cubic perovskite potassium niobate; HSE06; volume of the unit cell (5 atoms): 63.05 Å³
Gd3Ag3GeSi2 (P-62m); r²SCAN; volume of the unit cell (9 atoms): 186.3 Å³; volume per atom: 20.70 Å³
1T-vanadium diselenide (P-3m1); r2SCAN0; volume of the unit cell: 67.23 Å³; number of atoms in the cell: 3
theta-Al2Cu; PBEsol; volume of the unit cell: 174.6 Å³; number of atoms in the cell: 12